Simulation summary

According to r²SCAN+rVV10, rhombohedral rubidium germanium iodide has a D_calc of 4.34 g/cm3, an E_hull (compound itself excluded from the hull) of 33 meV/atom and a cohesive energy of the solid of 2.71 eV atom⁻¹.
At the r²SCAN level, YbLu2O4 (Fd-3m, #227) shows a D_calc of 9.34 g/cm3, an E_hull (compound itself excluded from the hull) of 29 meV/atom and a cohesive energy of the solid of 6.79 eV atom⁻¹.
At the r²SCAN+U level, V3MoO6 (R3, #146) shows a D_calc of 5.40 g/cm3 and an E_hull (compound itself excluded from the hull) of 13 meV/atom.
At the r²SCAN level, KTlSeO3 (P-3, #147) shows a D_calc of 5.12 g/cm3, an E_hull (compound itself excluded from the hull) of 7 meV/atom and a cohesive energy of the solid of 3.56 eV atom⁻¹.
At the r²SCAN level, Zr6CoAl2 (P-62m, #189) shows a D_calc of 6.04 g/cm3, an E_hull (compound itself excluded from the hull) of 9 meV/atom, a cohesive energy of the solid of 5.45 eV atom⁻¹ and an electronic DOS g(EF) of 0.99 per eV per atom. As measured, it has a density of 6.08 g/cm³ (β1-K2UF6 type, X-ray density, X-ray powder diffraction).
According to PBE, fluorite calcium fluoride (biaxial ε∥ = +1%, (001) plane) has a D_calc of 3.047 g/cm3, an average nearest-neighbor distance of 2.400 Å, a distance from calcium to the closest atom in its first coordination shell of 2.400 Å, a largest Ca–ligand distance in the first coordination shell of 2.400 Å and a strain along the (001) plane normal of -0.507 %. In experiments on unstrained CaF2 (fluorite, Fm-3m), the density is 3.2 g/cm³.
According to r²SCAN+D3, LaSeI (R-3m, #166) has a D_calc of 5.07 g/cm3 and an E_hull (compound itself excluded from the hull) of 28 meV/atom.
At the PBE level, Ti2OS (P63/mmc, #194) shows a D_calc of 4.80 g/cm3, an E_hull (compound itself excluded from the hull) of 224 meV/atom, a cohesive energy of the solid of 5.97 eV atom⁻¹ and an electronic DOS g(EF) of 0.74 per eV per atom.
According to PBE, DyPdSn (Pnma, #62) has a D_calc of 9.62 g/cm3, an E_hull (compound itself excluded from the hull) of 16 meV/atom and an electronic DOS g(EF) of 0.48 per eV per atom.
According to r²SCAN, WBe22 (Fd-3m, #227) has a D_calc of 3.29 g/cm3, an E_hull (compound itself excluded from the hull) of 19 meV/atom, a cohesive energy of the solid of 4.02 eV atom⁻¹ and an electronic DOS g(EF) of 0.16 per eV per atom. In the lab, it shows a density of 3.23 g/cm³ (298 K).
According to r²SCAN+rVV10, ZnSO4·H2O (C2/c, #15) has a D_calc of 3.44 g/cm3, an E_hull (compound itself excluded from the hull) of -25 meV/atom and a cohesive energy of the solid of 4.10 eV atom⁻¹. As measured, it has a density of 3.2 g/cm³ (monoclinic).
At the r²SCAN level, MgNi2H3 (I4/mmm, #139) shows a D_calc of 5.18 g/cm3, a cohesive energy of the solid of 3.19 eV atom⁻¹ and an electronic DOS g(EF) of 0.18 per eV per atom.